Calculations on Ti3ZnAl2 (space group Cmmm) with r2SCAN meta-GGA yield a max. atomic-sphere spin moment ms of 0.86 μB.
Calculations on AlFeY2C (space group P4/mmm, No. 123) with r2SCAN meta-GGA yield a max. atomic-sphere spin moment ms of 2.04 μB.
With r2SCAN+rVV10, we obtain for YGdRb2Se4 (space group P-3m1, No. 164) a max. atomic-sphere spin moment ms of 6.99 μB.
With r2SCAN meta-GGA, we obtain for Ga2MnTi8 (space group Immm, No. 71) a max. atomic-sphere spin moment ms of 1.26 μB.